Computed values

Cu2MgZrO4 [#10] / DFT-r2SCAN / unit-cell volume: 101.0 Å³ / number of atoms in the cell: 8
La3Ir4Ga7 [#12] / DFT-r2SCAN / unit cell volume (Z = 2): 542.1 Å³ / volume per atom: 19.36 Å³
Gd2O3 [R-3c] / DFT-r2SCAN / unit-cell volume (hexagonal axes, 30 atoms): 459.1 Å³ / volume per atom: 15.30 Å³
Sc3VC2P2 [#164] / PET-MAD-S 1.6 (machine-learned potential) / volume of the unit cell (Z = 2): 228.1 Å³ / volume per atom: 14.25 Å³
BaHBrCl [#6] / PET-MAD-S 1.6 (machine-learned potential) / conventional cell volume (Z = 2): 216.4 Å³ / volume per atom: 27.05 Å³
FeBi2Se4 [#166] / rev-vdW-DF2 / conventional cell volume (hexagonal axes, 21 atoms): 537.2 Å³
Ta3Au [#123] / MS2 / cell volume (Z = 1): 69.48 Å³
Fe2Hf3Si4 [#12] / DFT-PBEsol / unit-cell volume (18 atoms): 264.8 Å³ / volume per atom: 14.71 Å³
ZnGd3O [#166] / DFT-HSE06 / cell volume V (hexagonal axes, Z = 3): 330.5 Å³
CdSiO3 [#148] / SevenNet-0 (machine-learned potential) / unit-cell volume (hexagonal axes): 320.8 Å³ / number of formula units Z: 6 / volume per atom: 10.69 Å³
CuC4N3 [#2] / r²SCAN+D4 / unit cell volume (Z = 2): 219.7 Å³ / volume per atom: 13.73 Å³
Mo3Sb [#223] / WC / cell volume (8 atoms): 132.3 Å³